Computed values

* MgCr<sub>2</sub>O<sub>4</sub> (magnesium chromite) in No. 63: r2SCANh (remark: in its own antiferromagnetic order) total magnetic moment 0.00 μB/formula unit
* Zr4NiPd11 in Amm2: r2SCAN total magnetic moment 0.00 μB/formula unit
* (SCl2)(Br2) in P2/c: r2SCAN+rVV10 total magnetic moment 0.00 μB/formula unit
* UNBr in Cmme: r2SCAN+rVV10 (remark: the magnetic order is undecided) total magnetic moment 2.00 μB/formula unit
* K<sub>4</sub>H<sub>3</sub>Cl in No. 221: HSE06+D3 total magnetic moment 0.00 μB/formula unit
* PdTlLiF6 in P-31c, trigonal: r2SCAN total magnetic moment 0.00 μB/formula unit
* Al2SnO5 in Cmcm: r2SCAN total magnetic moment 0.00 μB/formula unit
* Ruddlesden-Popper barium orthostannate: r2SCAN+rVV10 total magnetic moment 0.00 μB/formula unit
* PtSeO<sub>5</sub> in No. 2: r2SCAN+rVV10 total magnetic moment 0.00 μB/formula unit
* Ni<sub>3</sub>Cu<sub>13</sub> in No. 229: r2SCAN total magnetic moment 0.00 μB/formula unit
* SrCaCu(PO<sub>4</sub>)<sub>2</sub> in No. 2: r2SCAN+U total magnetic moment 0.00 μB/formula unit
* Zr<sub>7</sub>N<sub>8</sub> in No. 42: r2SCAN total magnetic moment 0.00 μB/formula unit
* Ba<sub>2</sub>BiRuO<sub>6</sub> in No. 194: r2SCAN total magnetic moment 0.00 μB/formula unit
* C6H23N3NiO7Se in P-1: B3LYP (remark: another spin order may be lower) total magnetic moment 2.00 μB/formula unit
* Mn<sub>3</sub>Co<sub>4</sub>Si in No. 229: r2SCAN total magnetic moment 13.03 μB/formula unit
* Pt<sub>5</sub>Zn<sub>3</sub> in No. 65: r2SCAN total magnetic moment 0.00 μB/formula unit
* CaOs<sub>4</sub>Al<sub>8</sub> in No. 139: r2SCAN total magnetic moment 0.00 μB/formula unit
* B2 ZrRu in No. 221: HSE06+D3 total magnetic moment 0.00 μB/formula unit
* Ca<sub>3</sub>ScAlSb<sub>4</sub> in No. 36: r2SCAN total magnetic moment 0.00 μB/formula unit
* Ba<sub>4</sub>Co<sub>6</sub>SeO<sub>16</sub> in No. 42: r2SCAN total magnetic moment 0.00 μB/formula unit
* BaCr<sub>2</sub>RuO<sub>6</sub> in No. 40: r2SCAN+U total magnetic moment 4.0 μB/formula unit
* RbHgRuBr<sub>6</sub> in No. 149: r2SCAN+rVV10 total magnetic moment 0.00 μB/formula unit
* CuMn2Al3 in P4/mmm: PBEsol+SOC (remark: other calculations of this phase find no net moment) total magnetic moment 4.21 μB/formula unit
* MnCo<sub>3</sub>Ni<sub>4</sub>Al<sub>8</sub> in No. 139: PBEsol (remark: another spin order may be lower) total magnetic moment 0.51 μB/formula unit